First-principles data

Crystal; Space group; Case; Method; Remark; Result
Dy₂NiSi₆; Cmce, #64; H at an interstitial site; r2SCAN; 4f moments left out; "Eb of one added H atom -0.31 eV; partial atomic volume of a single added H atom 0.8 Å³; total magnetic moment of the cell with one extra H atom relative to the pristine cell 0.00 Bohr magnetons"
CdBeTe₂; Pna2₁, #33; H at an interstitial site; r2SCAN+rVV10; may include the filling of a band; Eb of one added H atom -1.84 eV
Ge2AsTe6; C2/c; interstitial H; r2SCAN+rVV10; -; "Eb of one added H atom -0.46 eV; partial atomic volume of a single added H atom 22.5 Å³; total magnetic moment of the cell with one extra H atom relative to the pristine cell 0.00 Bohr magnetons"
Sc₆Sb₅Te; C2/m, #12; H at an interstitial site; r2SCAN+rVV10; -; "Eb of one added H atom -0.86 eV; partial atomic volume of a single added H atom 4.6 Å³; total magnetic moment of the cell with one extra H atom relative to the pristine cell 0.00 Bohr magnetons"